N-type carriers in Al<sub>6</sub>Ge<sub>5</sub> (R-3c) was studied in r²SCAN+SOC (remark: The undoped crystal's own electrons and holes change the coefficient by 10 μV/K or more up to 10¹⁸ per cm³ at 600 K and up to 10¹⁹ at 900 K, and the second set's often at heavier doping and lower temperature too. Those values hang on the gap, and on giving electrons and holes the same relaxation time. r2SCAN usually makes a gap too narrow. HSE06 gives these bands a gap of 0.78 eV), where its Seebeck coefficient α for a doping density of 1e+18/cm³ at 600 K equals -618 μV K⁻¹, its Seebeck coefficient α for a doping density of 1e+19/cm³ at 600 K equals -456 μV K⁻¹, its Seebeck coefficient α for a doping density of 1e+20/cm³ at 600 K equals -265 μV K⁻¹ and its Seebeck coefficient α for a doping density of 1e+21/cm³ at 600 K equals -102 μV K⁻¹.
Within r²SCAN+SOC, n-type carriers in lead sulfite (P2<sub>1</sub>/m) is found to have a Seebeck coefficient α for a doping density of 1e+18/cm³ at 600 K of -698 μV K⁻¹, a Seebeck coefficient α for a doping density of 1e+19/cm³ at 600 K of -500 μV K⁻¹, a Seebeck coefficient α for a doping density of 1e+20/cm³ at 600 K of -308 μV K⁻¹ and a Seebeck coefficient α for a doping density of 1e+21/cm³ at 600 K of -143 μV K⁻¹.
Within r²SCAN+SOC, mobile holes (h⁺) in MgNb<sub>4</sub>O<sub>10</sub> (P1) (remark: The undoped crystal's own electrons and holes change the coefficient by 10 μV/K or more up to 10¹⁹ per cm³ at 600 K and up to 10²⁰ at 900 K, and the second set's often at heavier doping and lower temperature too. Those values, of which some even have their sign reversed, hang on the gap, and on giving electrons and holes the same relaxation time. r2SCAN usually makes a gap too narrow. HSE06 gives these bands a gap of 1.26 eV) is found to have a Seebeck coefficient α for a doping density of 1e+18/cm³ at 600 K of -116 μV K⁻¹, a Seebeck coefficient α for a doping density of 1e+19/cm³ at 600 K of 418 μV K⁻¹, a Seebeck coefficient α for a doping density of 1e+20/cm³ at 600 K of 362 μV K⁻¹ and a Seebeck coefficient α for a doping density of 1e+21/cm³ at 600 K of 167 μV K⁻¹.
Holes in NdTeCl (P4/nmm) was studied in r²SCAN+SOC (remark: The undoped crystal's own electrons and holes change the coefficient by 10 μV/K or more up to 10¹⁸ per cm³ at 600 K and up to 10¹⁹ at 900 K, and the second set's often at heavier doping and lower temperature too. Those values hang on the gap, and on giving electrons and holes the same relaxation time. r2SCAN usually makes a gap too narrow. In the DFT code and without spin-orbit coupling, HSE06 gives these bands a gap of 1.00 eV), where its Seebeck coefficient α for a doping density of 1e+18/cm³ at 600 K equals 374 μV K⁻¹, its Seebeck coefficient α for a doping density of 1e+19/cm³ at 600 K equals 314 μV K⁻¹, its Seebeck coefficient α for a doping density of 1e+20/cm³ at 600 K equals 150 μV K⁻¹ and its Seebeck coefficient α for a doping density of 1e+21/cm³ at 600 K equals 48 μV K⁻¹.
Within HSE06+SOC, mobile holes (h⁺) in Cd<sub>2</sub>ZnS<sub>3</sub> (Imm2) is found to have a Seebeck coefficient α for a doping density of 1e+18/cm³ at 600 K of 666 μV K⁻¹, a Seebeck coefficient α for a doping density of 1e+19/cm³ at 600 K of 469 μV K⁻¹, a Seebeck coefficient α for a doping density of 1e+20/cm³ at 600 K of 281 μV K⁻¹ and a Seebeck coefficient α for a doping density of 1e+21/cm³ at 600 K of 122 μV K⁻¹.
N-type carriers in Tl<sub>3</sub>SbS<sub>4</sub> (P-1) was studied in r²SCAN+SOC, where its Seebeck coefficient α for a doping density of 1e+18/cm³ at 600 K equals -536 μV K⁻¹, its Seebeck coefficient α for a doping density of 1e+19/cm³ at 600 K equals -341 μV K⁻¹, its Seebeck coefficient α for a doping density of 1e+20/cm³ at 600 K equals -165 μV K⁻¹ and its Seebeck coefficient α for a doping density of 1e+21/cm³ at 600 K equals -61 μV K⁻¹.
Within HSE, mobile holes (h⁺) in SmMgTl (P-62m) is found to have a Seebeck coefficient α for a doping density of 1e+18/cm³ at 600 K of -23 μV K⁻¹, a Seebeck coefficient α for a doping density of 1e+19/cm³ at 600 K of -22 μV K⁻¹, a Seebeck coefficient α for a doping density of 1e+20/cm³ at 600 K of -18 μV K⁻¹ and a Seebeck coefficient α for a doping density of 1e+21/cm³ at 600 K of 48 μV K⁻¹.
Mobile holes (h⁺) in Y<sub>2</sub>MgPdO<sub>6</sub> (P2<sub>1</sub>/c) was studied in r²SCAN+SOC, where its Seebeck coefficient α for a doping density of 1e+18/cm³ at 600 K equals 767 μV K⁻¹, its Seebeck coefficient α for a doping density of 1e+19/cm³ at 600 K equals 568 μV K⁻¹, its Seebeck coefficient α for a doping density of 1e+20/cm³ at 600 K equals 372 μV K⁻¹ and its Seebeck coefficient α for a doping density of 1e+21/cm³ at 600 K equals 183 μV K⁻¹.